| formula | symmetry | case | method | remark | E<sub>vac</sub> − E<sub>F</sub> [eV] |
|---|---|---|---|---|---|
| intermetallic Y<sub>5</sub>RhSn<sub>4</sub>(010) surface | Cmcm | - | DFT (r2SCAN) | - | 3.00 |
| CaBe13 | Fm-3c | (110) surface, ending in half a plane of CaBe over Be | DFT (r2SCAN) | - | 3.77 |
| Hf<sub>2</sub>SeTe<sub>3</sub> | Pm | free-standing 2D crystal, 3L | DFT (r2SCAN) | - | 4.89 |
| CaRhSi (calcium rhodium silicide) | P4/nmm | (100)-oriented surface, 10.2 Å thick film | DFT (r2SCAN) | - | 3.36 |
| intermetallic BaAgSn<sub>3</sub>(101) surface | I4mm | outermost layer a half layer of Ba, subsurface Sn and Ag | DFT (r2SCAN) | - | 2.83 |
| ZrIn3 | - | (100) film, about 11 Å thick, with Mg for the outermost In | hybrid DFT (HSE06) | - | 3.87 |
| Ta4As3 | C2/m | (100) surface | r2SCAN+rVV10 | - | 4.11 |
| BaPt<sub>4</sub>Si<sub>4</sub> (barium platinum silicide) | I4/m | (310)-oriented surface, outermost layer Si, subsurface Pt | DFT (r2SCAN) | - | 3.86 |
| Hf<sub>6</sub>C<sub>5</sub>N(010) surface | C2/m | outermost layer Hf<sub>2</sub>CN, subsurface Hf<sub>2</sub>C<sub>2</sub> | DFT (r2SCAN) | - | 3.26 |
| intermetallic ScRuPtSn(100) surface | I-4m2 | 4.3 Å thick film | r2SCAN+SOC | - | 3.68 |
| Ba<sub>3</sub>Ru<sub>2</sub>IrO<sub>9</sub> (barium ruthenium iridium oxide) | R-3m | (0001)-oriented surface, outermost layer Ru, subsurface BaO<sub>3</sub> | DFT (r2SCAN) | - | 4.14 |
| intermetallic Pt<sub>3</sub>Au<sub>2</sub> | - | (0001) slab, parent-cubic {111} orientation, thickness of about 12 Å, with replacement of the outermost platinum by palladium | PBEsol+SOC | doubtful | 5.39 |
| PdPb | P63/mmc | (10-10) surface | DFT (r2SCAN) | - | 3.99 |
| Ca<sub>4</sub>Ni<sub>2</sub>RuC<sub>5</sub> (calcium nickel ruthenium carbide) | C2/m | (100)-oriented surface | DFT (r2SCAN) | - | 2.54 |
| Zr<sub>4</sub>GaSi (zirconium gallium silicide) | I422 | (100)-oriented surface, outermost layer 2 Zr, subsurface GaSi | DFT (r2SCAN) | - | 2.84 |
| DyMoB4 | Pbam | (010) surface, ending in B over B and Dy | DFT (r2SCAN) | - | 4.31 |
| (110)-oriented Ta4ZnB surface | P4/mcc, no. 124 | - | DFT-PBEsol | - | 4.08 |
| intermetallic Pt<sub>3</sub>Pd<sub>2</sub>Cu(10-10) surface | P-3m1 | 9.4 Å thick film | SCAN+rVV10 | - | 5.34 |
| hR24-tungsten triboride(01-12) surface | R-3m | - | DFT (r2SCAN) | - | 5.40 |
| intermetallic BaInGa(20-1) surface | C2/m | outermost layer Ba, subsurface Ga | DFT (r2SCAN) | - | 2.51 |
| CeMg2Si2-type Pd<sub>2</sub>BaAs<sub>2</sub>(101) surface | - | outermost layer As, subsurface BaPd | DFT (r2SCAN) | - | 3.90 |
| Mg3Ge2 | P43212 | (100) surface, 5.3 Å film | DFT (LDA) | doubtful | 4.02 |
| intermetallic TiNi<sub>2</sub>Cu(100) surface | Pmmn | 8.3 Å thick film | AM05 | - | 4.42 |
| Sc<sub>6</sub>S<sub>5</sub> (scandium sulfide) | C2/m | (110)-oriented surface, 15.5 Å thick film | DFT-PBEsol | - | 2.93 |